Calculated properties

| crystal | symmetry | functional | surface energy weighted by Wulff facet area fractions [J/m²] | percentage of total facet area from the dominant form in the equilibrium morphology [%] | Wulff shape flatness | elongation of the equilibrium morphology | sphericity Ψ of the equilibrium particle shape | ΔEf (5 nm particle) [eV/atom] |
|---|---|---|---|---|---|---|---|---|
| Hf1 K1 La1 O4 | P4̄2₁m | DFT-r2SCAN | 0.57 | 61 | 3.25 | 1 | 0.72 | -3.259 |